First-principles data

BaPtPdAl2 (Cmme), Sr substituting for Ba, 1 in 6 / HSE06 (remark: doubtful: it includes the strain energy of another functional's geometry) / substitution energy -0.41 eV
NbMnPd2 (P4/mmm, #123), vanadium substituting for Nb, 1-in-8 replacement / PET-OMat-S (machine-learned potential) / substitution energy 0.19 eV
rock-salt InSe (Fm-3m), Sr substituting for In, 1 in 16 / HSE06 / substitution energy -2.90 eV
AgNCO (P21/m, #11), P substituting for O, 1-in-8 replacement / HSE06+D3(BJ) (remark: doubtful: it includes the strain energy of another functional's geometry) / substitution energy 1.77 eV
CdZn5S5Se (Cm, #8), P substituting for S (site 1 of 5), 1-in-15 replacement / PBEsol / substitution energy 2.29 eV
rock salt zinc monoxide, Nb substituting for Zn, 1-in-16 replacement / vdW-DF-cx (remark: doubtful: it includes the strain energy of another functional's geometry) / substitution energy 1.01 eV
Ti5C3Si2 (R-3m, #166), W substituting for Ti (site 1 of 3), 1-in-20 replacement / mBEEF (remark: doubtful: it includes the strain energy of another functional's geometry) / substitution energy 1.53 eV
La2Pt4AlSi3 (C222), In substituting for Si (4-fold site), 1 in 9 / PBEsol / substitution energy 0.93 eV
Nb2WMo4 (R3m, #160), Sn substituting for Nb (site 1 of 2), 1-in-8 replacement / r2SCAN / substitution energy 1.01 eV
permingeatite (Cu3SbSe4), Bi substituting for Sb, 1-in-4 replacement / LDA (remark: doubtful: it includes the strain energy of another functional's geometry) / substitution energy -0.06 eV
V2Sn2S5Se3 (Pm), As substituting for Se (site 2 of 3), 1 in 6 / r2SCAN+D3(BJ) / substitution energy 1.08 eV
Ga4N2AsSb (P-4m2), P substituting for Sb, 1 in 4 / PBEsol (remark: doubtful) / substitution energy -0.96 eV